r2SCAN run on AgSe2 (Pnnm) finished: unit-cell volume (Z = 2) = 141.1 Å³, volume per atom = 23.52 Å³
r2SCAN run on AgPd5P (P4/mmm) finished: volume of the unit cell (Z = 1) = 107.3 Å³
r2SCAN run on Fe4ZrGe2 (Pnnm) finished: unit cell volume = 199.5 Å³, number of atoms in the cell = 14
MACE-MPA-0 (machine-learned potential) run on Ruddlesden–Popper Nb2SrLi2O7 (I4/mmm) finished: cell volume = 298.7 Å³, number of formula units Z = 2, volume per atom = 12.44 Å³
HSE06 run on Cd3Pt (I4/mmm) finished: volume of the unit cell (Z = 2) = 149.1 Å³
PBEsol run on FeAl5V2 (P-4m2) (remark: not the ground state) finished: volume of the unit cell = 111.1 Å³, number of atoms in the cell = 8
r²SCAN+U run on Pr2NaCl6 (P42/m) finished: conventional cell volume (18 atoms) = 446.9 Å³
r²SCAN+rVV10 run on La2AsSb (P63/mmc) finished: unit cell volume = 260.6 Å³, number of formula units Z = 2